Computed values

When CsK2Au3Sb2 [R-3m] is calculated with r2SCAN, of the electrons alone, at long wavelengths, the birefringence is 0.290 and the real part of the refractive index is 2.986.
We ran r2SCAN, of the electrons alone on K6 Pd1 Te2 [P-62m, #189] and found that its birefringence is 0.005 and its real part of the refractive index is 2.144.
We ran r2SCAN, of the electrons alone, at long wavelengths on KLiBeF4 [P63] and found that its birefringence is 0.004 and its real part of the refractive index is 1.343.
We ran r2SCAN, of the electrons alone, at long wavelengths on antiperovskite Mg3SbN and found that its birefringence is 0.000 and its real part of the refractive index is 3.216.
We ran r2SCAN, of the electrons alone on Al1 F4 Na1 [Cmcm, #63] and found that its birefringence is 0.005 and its real part of the refractive index is 1.353.
When Ca3 Mg2 P8 [C2/m, #12] is calculated with r2SCAN, of the electrons alone, at long wavelengths, the birefringence is 0.195 and the real part of the refractive index is 3.041.
When La2 Sn1 Te5 Tl2 [Cm, #8] is calculated with r2SCAN, of the electrons alone, at long wavelengths, the birefringence is 0.077 and the real part of the refractive index is 3.236.
We ran r2SCAN, of the electrons alone, at long wavelengths on F6 Na1 P1 [R-3, #148] and found that its birefringence is 0.012 and its real part of the refractive index is 1.270.
When tetragonal BaC2 is calculated with HSE06, of the electrons alone, at long wavelengths, the birefringence is 0.120 and the real part of the refractive index is 1.796.
When Br2 Cs1 Ge1 I1 [Amm2, #38] is calculated with r2SCAN, of the electrons alone, the birefringence is 0.915 and the real part of the refractive index is 2.505.
When Ag1 F4 Li1 [C2/c, #15] is calculated with HSE06, of the electrons alone, at long wavelengths, the birefringence is 0.138 and the real part of the refractive index is 1.578.
When LuMoN3 [Pna21] is calculated with r2SCAN, of the electrons alone, at long wavelengths, the birefringence is 0.217 and the real part of the refractive index is 3.489.
We ran r2SCAN, of the electrons alone, at long wavelengths on rhombohedral CsGeBr3 [R3m] and found that its birefringence is 0.026 and its real part of the refractive index is 2.252.
We ran r2SCAN, of the electrons alone, at long wavelengths on Ba4 Br3 Cl3 O1 [P6_3mc, #186] and found that its birefringence is 0.004 and its real part of the refractive index is 1.782.
When K2 Mg1 Se2 [Ibam, #72] is calculated with r2SCAN, of the electrons alone, at long wavelengths, the birefringence is 0.074 and the real part of the refractive index is 1.877.
When Ba2 Cl2 Se1 [P-4m2, #115] is calculated with r2SCAN, of the electrons alone, the birefringence is 0.043 and the real part of the refractive index is 1.913.